Computed values

crystal  space group  functional  remark  result
MgSn(BO₃)₂  No. 148  r2SCAN+rVV10  -  volume of the conventional unit cell (hexagonal axes, 30 atoms) 285.0 Å³
Zr₄NbGa₃ intermetallic  No. 139  MACE-MPA-0 (machine-learned potential)  -  cell volume V 307.4 Å³; number of atoms in the cell 16
SrMgAg₂Ga₂ intermetallic  No. 164  PBEsol  -  conventional cell volume (Z = 1) 128.3 Å³; volume per atom 21.39 Å³
MgMnC₂O₆  No. 148  PET-OMat-S (machine-learned potential)  -  unit cell volume (hexagonal axes) 305.8 Å³; number of atoms in the cell 30
Ca₇AgZn₈O₁₆ (calcium silver zinc oxide)  No. 31  r2SCANh  -  cell volume V 755.2 Å³; number of atoms in the cell 64; volume per atom 11.80 Å³
Mg₂AlTaO₆ (magnesium aluminum tantalum oxide)  No. 225  AM05  -  conventional cell volume (Z = 4) 437.5 Å³
Mg₂Pt intermetallic  No. 140  r²SCAN  -  volume of the unit cell (12 atoms) 225.0 Å³; volume per atom 18.75 Å³
hexagonal trilithium phosphide  No. 194  CHGNet 0.3.0 (machine-learned potential)  -  cell volume V (8 atoms) 119.0 Å³
Al₄PAs₂Sb  No. 82  GFN1-xTB (tight binding)  -  cell volume V 357.3 Å³; number of formula units Z 2
2H-YCuO₂  -  PET-OMat-S (machine-learned potential)  -  cell volume (8 atoms) 124.5 Å³
Mg₂ZnO₃ (magnesium zinc oxide)  No. 36  r²SCAN  -  volume of the unit cell 283.3 Å³; number of formula units Z 4
Sn₆S₂Se₃Te  No. 10  MACE-MPA-0 (machine-learned potential)  -  unit cell volume 331.6 Å³; number of formula units Z 1
Al₇AsSb₆  No. 119  PBEsol  -  unit-cell volume (28 atoms) 794.3 Å³
Cd₂ZnS₃ (cadmium zinc sulfide)  No. 36  r2SCAN+rVV10  -  unit cell volume 550.6 Å³; number of formula units Z 4
Sc₆Al₂O (scandium aluminum oxide)  No. 225  r²SCAN  -  unit cell volume 688.7 Å³; number of formula units Z 4
rock salt rubidium bromide  No. 225  PBE+D3  -  unit cell volume 326.5 Å³; number of formula units Z 4
Zr₃CoRuSn₃ intermetallic  No. 190  PBEsol  -  unit cell volume (16 atoms) 305.7 Å³
potassium aluminium molybdate (KAlMo₂O₈)  No. 164  HSE06  -  unit-cell volume (Z = 1) 193.3 Å³
La₃NiZn intermetallic  No. 12  r²SCAN  -  volume of the unit cell (Z = 4) 520.6 Å³
RbSnInBr2Cl4  C2  PBEsol  -  unit cell volume 623.5 Å³; number of formula units Z 2
TeBr₃  No. 8  r2SCAN+D3(BJ)  -  volume of the unit cell 548.4 Å³; number of atoms in the cell 16; volume per atom 34.27 Å³
Ag₃SH₂  No. 71  SevenNet-l3i5 (machine-learned potential)  doubtful: it relaxed to a cell whose proportions differ from the given one's by over 8%  conventional cell volume 170.0 Å³; number of atoms in the cell 12; volume per atom 14.17 Å³
Sc₂Zn₃In intermetallic  No. 166  PBE  -  volume of the unit cell (hexagonal axes) 1005 Å³; number of formula units Z 9
CdAl₂SnO₆ (cadmium aluminum tin oxide)  No. 187  r²SCAN  -  conventional cell volume (10 atoms) 123.2 Å³